Computed values

Within r²SCAN+rVV10, a cubic TiN(100)/hexagonal MnTe(10-10) stack (remark: this method failed a lab check: work of separation) is found to have a work of separation of 0.514 J/m². Within r²SCAN+rVV10, an orthorhombic GeSe(001)/half-Heusler TaRuSb(110) stack is found to have a work of separation of 1.32 J/m², a shortest distance across of 2.38 Å and an interface dipole of 0.209 eV.